Simulation summary

cesium ruthenium platinum phosphide (CsRuPt3P2) [Amm2, #38] / DFT-r2SCAN / ρ_calc 10.15 g cm⁻³ / energy relative to competing phases 113 meV/atom / cohesive energy per atom 4.89 eV/atom / total density of states (TDOS) at E_F 0.48 per eV per atom
rhenium technetium oxide (ReTcO4) [P2/c, #13] / DFT-r2SCAN / maximum atomic magnetic moment μ_max 0.53 μB / magnetisation μ_0M 0.00 T / magnitude of the spin polarization at the Fermi level 0.0 % / E(lowest non-FM order) − E(FM) -25.8 meV per magnetic atom